First-principles data

| Formula | Symmetry | System | Method | Remark | top zone-centre optical mode [cm⁻¹] | expt. |
|---|---|---|---|---|---|---|
| ZrNbSi4C6 | #25 | - | MACE-MPA-0 (machine-learned potential) | without LO-TO splitting | 767 | - |
| MgMn2O8 | #164 | - | rVV10 | without LO-TO splitting | 981 | - |
| chalcopyrite CuInTe2 | - | -2% uniaxial strain parallel to [100] | r2SCAN | without LO-TO splitting | 173 | - |
| Ti4RuCo4Ni | #123 | - | PET-OMat-S (machine-learned potential) | without LO-TO splitting | 336 | - |
| ordered TiP0.25Sb0.75 | #65 | - | PET-OMat-S (machine-learned potential) | without LO-TO splitting | 425 | - |
| Hf4CN3 | #221 | - | r2SCAN | without LO-TO splitting | 573 | - |
| MgCd5S4Se2 | #8 | - | PBEsol | without LO-TO splitting | 329 | - |
| Sr2Ca2P2S | I4/mmm | - | HSE06 | without LO-TO splitting | 464 | - |
| TaPt8 | #139 | -0.8% uniaxial strain parallel to [100] | EAM (force field) | without LO-TO splitting | 147 | - |
| HgSnS | #63 | - | r2SCAN+rVV10 | has imaginary modes; without LO-TO splitting | 265 | - |
| MgTiCuZn | #216 | - | PET-OMat-S (machine-learned potential) | without LO-TO splitting | 279 | - |
| Sr2TiAlO6 | #225 | - | MACE-MPA-0 (machine-learned potential) | without LO-TO splitting | 700 | - |
| Sc2Te3 | #71 | - | r2SCAN+rVV10 | without LO-TO splitting | 243 | - |
| CoAgCu3 | #160 | - | MACE-MPA-0 (machine-learned potential) | without LO-TO splitting | 226 | - |
| SrIn2S4 | #66 | - | r2SCAN+rVV10 | without LO-TO splitting | 373 | - |
| Sr3Mn2MoO9 | #164 | - | r2SCAN+U | has imaginary modes; without LO-TO splitting | 826 | - |
| Sb2Se2Te | #160 | -2% uniaxial strain parallel to [0001] | PET-OMat-S+D3(BJ) (machine-learned potential) | without LO-TO splitting | 186 | - |
| Al3BN2P2 | #115 | - | PBEsol | without LO-TO splitting | 716 | - |
| PbZn3S2Te2 | #160 | - | PET-OMat-S (machine-learned potential) | without LO-TO splitting | 282 | - |
| LiRhSe2 | #166 | - | LDA | without LO-TO splitting | 242 | - |
| SnHgSe2 | #186 | - | rev-vdW-DF2 | without LO-TO splitting | 182 | - |
| BiS2 | #12 | - | HSE06+D3(BJ) | without LO-TO splitting | 529 | - |
| ScHfCu4 | P4/mmm | - | HSE06 | without LO-TO splitting | 247 | - |
| CsCl-type TlBr | Pm-3m | - | BLYP | negative for an imaginary frequency, so the structure is unstable in this method; without LO-TO splitting | -27 | zone-centre TO phonon = 5.6 meV (CsCl type, 4 K) |